DFT results

Ho5S7 (space group No. 12); DFT-r2SCAN; wavelength at the reflectance minimum 600 nm; reflectance R(λ_dip) 14 %
double perovskite Sr2HoSbO6; DFT-r2SCAN; Fröhlich polaron constant α of conduction electrons 2.10; electron polaron binding energy 129 meV; electron effective mass including polaronic renormalisation 0.63 m0; effective LO phonon energy ħω_LO 60 meV
V3Mn2Rh (space group No. 123); DFT-r2SCAN; volume per atom 13.5 Å³ per atom
ZrFe2SiC (space group No. 63); DFT-r2SCAN; electric field gradient Vzz at Si 2.27 ×10²¹ V/m²; asymmetry parameter of the electric field gradient at Si 0.39; electric field gradient Vzz at C -2.20 ×10²¹ V/m²; asymmetry parameter of the electric field gradient at C 0.41
BaPt2P2 (space group No. 129); DFT-r2SCAN; interband ε2 averaged over 800–2500 nm 12
MgIn6Ga (space group No. 123); DFT-r2SCAN; Re(ε) at 633 nm -44; dielectric loss factor ε″ at 633 nm wavelength 16
Gd6C3Cl5 (space group No. 12); DFT-r2SCAN; colour parameter L* 54; colour parameter a* -1; CIE 1976 b* coordinate 3; CIELAB chroma C* 3
Fe5Co6Si (space group No. 71); DFT-r2SCAN; saturation magnetic polarisation Js 2.18 T; electron spin polarisation at εF -5 %
Ga3AlAs2Sb2 (space group No. 160), -1% axial strain in the [1-100] direction; MACE-MPA-0 (machine-learned potential); minimum optical phonon frequency ω_min at the Γ point (imaginary modes negative) 40.35 cm⁻¹
BaNb2O3(PO4)2 (space group No. 166); DFT-r2SCAN; energy above the convex hull 4 meV/atom; cohesive energy of the solid 6.16 eV per atom; theoretical density 3.95 g/cm^3
ZrMnRu2 (space group No. 123); DFT-r2SCAN; ratio of absorption cross-section to particle volume for a small sphere suspended in water at wavelengths of 400 to 700 nm 9.9 μm²/μm³; ratio of absorption cross-section to particle volume for a small sphere suspended in water at wavelengths of 700 to 1350 nm 5.0 μm²/μm³
Cm(CO3)F (space group P-62m); DFT-r2SCAN; energy above the convex hull 0.0 meV/atom; cohesive energy of the solid 6.24 eV per atom; theoretical density 7.68 g/cm^3; total magnetization 0.00 μB per formula unit; energy of formation including the spin-orbit interaction -2.753 eV per atom